Calculated properties

With PET-OMat-S (machine-learned potential), we obtain for SrCaPd$_{2}$Ag$_{2}$ (Imm2, orthorhombic) a cell volume V (12 atoms) of 259.3 Å³.

With vdW-DF3-opt1, we obtain for SrTlClBr$_{2}$ (P2$_{1}$/m, monoclinic) a cell volume V of 330.7 Å³ and a number of atoms in the cell of 10.

Calculations on In$_{3}$GaSb$_{4}$ (P$\bar{4}$3m, cubic) with PET-MAD-S 1.6 (machine-learned potential) yield a cell volume V of 267.3 Å³, a number of atoms in the cell of 8 and a volume per atom of 33.42 Å³.

With PBE+U, we obtain for PtFeRu$_{2}$O$_{6}$ (Cmmm, orthorhombic) a cell volume V of 231.2 Å³ and a number of atoms in the cell of 20.

With r2SCAN, we obtain for NaLu$_{5}$C$_{2}$O$_{4}$ (C2/m, monoclinic) a cell volume V of 326.4 Å³, a number of atoms in the cell of 24 and a volume per atom of 13.60 Å³.

Calculations on CaNi2B2 (C2/c) with MACE-MPA-0 (machine-learned potential) yield a cell volume V of 245.0 Å³, a number of atoms in the cell of 20 and a volume per atom of 12.25 Å³.

With PET-OMAD-S (machine-learned potential), we obtain for GeN (Pnnm, orthorhombic) a cell volume V of 117.1 Å³ and a number of atoms in the cell of 8.

Calculations on Pd$_{2}$Au$_{8}$InSn (P$\bar{1}$, triclinic) with r2SCAN yield a cell volume V of 212.4 Å³ and a number of formula units Z of 1.

Calculations on Sn$_{8}$Se$_{5}$S$_{3}$ (P1, triclinic) with r²SCAN+rVV10 yield a cell volume V of 421.3 Å³ and a number of atoms in the cell of 16.

Calculations on monoclinic ordered SnSe0.25S0.25Te0.5 (Pm) with SCAN+rVV10 yield a cell volume V (8 atoms) of 235.1 Å³.

With r2SCAN, we obtain for Ba$_{2}$MgPd$_{4}$Ge$_{3}$ (P$\bar{4}$m2, tetragonal) a cell volume V of 214.0 Å³ and a number of atoms in the cell of 10.

Calculations on NbPt$_{2}$ (Immm, orthorhombic) with PET-OMAD-S (machine-learned potential) yield a cell volume V of 93.21 Å³ and a number of atoms in the cell of 6.